Calculated properties

- Ti₃VC₂P₂ (P3m1, No. 156): r²SCAN cell volume (Z = 1) 97.22 Å³
- Al2ZrTi (P4mm): r²SCAN cell volume 71.48 Å³, number of atoms in the cell 4
- calcium lead sulfide Ca₃PbS₄ (P4/mmm, No. 123): PBEsol cell volume (Z = 1) 186.8 Å³
- calcium rhodium aluminum silicide CaRhAlSi₂ (I-4m2, No. 119): mBEEF cell volume (10 atoms) 168.9 Å³
- iron vanadium oxide Fe₂VO₅ (Cc, No. 9): r²SCAN+U cell volume 330.9 Å³, number of atoms in the cell 32
- ordered Hf₀.₅Zr₀.₅Se₂ (P2/c, No. 13): PET-OMAD-S+D3(BJ) (machine-learned potential) cell volume 270.7 Å³, number of atoms in the cell 12, volume per atom 22.56 Å³
- cadmium mercury telluride CdHg₃Te₄ (I-42m, No. 121): LDA cell volume 541.2 Å³, number of formula units Z 2
- potassium bismuth copper sulfide KBi₂CuS₄ (Cmc2₁, No. 36): r²SCAN+rVV10 cell volume 773.1 Å³, number of formula units Z 4
- magnesium osmium oxide MgOs₂O₆ (P4₂/mnm, No. 136): r²SCAN cell volume (18 atoms) 194.4 Å³, volume per atom 10.80 Å³
- Ag2Sb (Fm-3m): PBEsol cell volume 268.8 Å³, number of formula units Z 4, volume per atom 22.40 Å³
- YBS3 (C2/m): PET-OMAD-S (machine-learned potential) cell volume (Z = 4) 350.6 Å³
- B2AsN (P-4m2): PBEsol cell volume 37.75 Å³, number of formula units Z 1, volume per atom 9.438 Å³
- magnesium aluminum selenide MgAl₂Se₄ (I-42m, No. 121): rev-vdW-DF2 cell volume (Z = 2) 351.2 Å³
- ordered CuS₀.₅Se₀.₅ (P3m1, No. 156): PET-OMat-S (machine-learned potential) cell volume (12 atoms) 223.0 Å³
- Cs₂Rb₂OAt₂ (I4/mmm, No. 139): PBEsol cell volume (14 atoms) 608.5 Å³
- beryllium cadmium tin arsenide BeCdSn₂As₄ (I-4, No. 82): r²SCAN cell volume 402.1 Å³, number of formula units Z 2
- hafnium zirconium carbide HfZr₃C₄ (Pm-3m, No. 221): r²SCAN cell volume 103.4 Å³, number of formula units Z 1
- Cu-Sn compound Cu₃Sn (Immm, No. 71): HSE06 cell volume 115.6 Å³, number of formula units Z 2
- H₇P₃O₅Cl₂ (P1, No. 1): r²SCAN+D4 cell volume (Z = 1) 237.7 Å³, volume per atom 13.98 Å³
- Ba-Au-Al compound BaAu₂Al₂ (P4/nmm, No. 129): MACE-MPA-0 (machine-learned potential) cell volume (Z = 2) 233.1 Å³
- ScAl3N4 (P3m1): PET-MAD-S 1.6 (machine-learned potential) cell volume 91.02 Å³, number of formula units Z 1
- C₁₄H₁₈ClNO₂ (P-1, No. 2): r²SCAN+rVV10 cell volume 652.3 Å³, number of atoms in the cell 72, volume per atom 9.060 Å³
- NaGeN (P6₃mc, No. 186): WC cell volume 86.55 Å³, number of formula units Z 2, volume per atom 14.43 Å³
- Rb₂MgCl₂Br₂ (I4/mmm, No. 139): LDA cell volume (14 atoms) 399.5 Å³, volume per atom 28.53 Å³
- Pb₆Sn₆S₈TeSe₃ (Cm, No. 8): PBEsol cell volume (48 atoms) 1243 Å³
- Ni-Zn-Sn compound NiZnSn₂ (P-3m1, No. 164): LDA cell volume 72.35 Å³, number of formula units Z 1
- Ni-Cu compound NiCu (Cmmm, No. 65): EAM (force field) cell volume 47.70 Å³, number of atoms in the cell 4, volume per atom 11.92 Å³
- hcp titanium: PBEsol cell volume (2 atoms) 33.27 Å³
- Co-Ni-Al compound Co₄NiAl₃ (R3m, No. 160): PET-OMat-S (machine-learned potential) cell volume (hexagonal axes, 24 atoms) 292.8 Å³
- CuNbO3 (R-3): PBE cell volume (hexagonal axes) 353.7 Å³, number of formula units Z 6
- cobalt manganese indium oxide CoMnIn₂O₆ (P2₁/c, No. 14): r²SCAN+U cell volume (Z = 2) 211.8 Å³, volume per atom 10.59 Å³
- α-TiPd: vdW-DF2 cell volume (4 atoms) 67.44 Å³